DFT results

MnGe3Br8 in R-3m | r2SCAN+U+rVV10 shifted to the HSE06 gap | static index of refraction (electronic only): 2.31 | optical permittivity ε_opt: 5.35 | refractive index at a wavelength of 589 nm: 2.45 | long-wavelength refractive-index anisotropy: 0.100 | birefringence at 589 nm: 0.122 | Abbe number Vd: 13